DFT results

orthorhombic nickel palladium telluride NiPdTe (Pnma, orthorhombic) / r2SCAN / Pd NQCC (absolute value) 33.6 MHz / highest pure quadrupole resonance frequency of palladium 9.72 MHz / electric field gradient Vzz at Te -4.84 ×10²¹ V/m² / ηQ(Te) 0.85
BaMo3As3 (P63/m) / r2SCAN / Mo NQCC (absolute value) 4.96 MHz / highest pure quadrupole resonance frequency of molybdenum 1.41 MHz / electric field gradient Vzz at As 9.12 ×10²¹ V/m² / ηQ(As) 0.36 / As NQCC (absolute value) 68.6 MHz / highest pure quadrupole resonance frequency of arsenic 35.0 MHz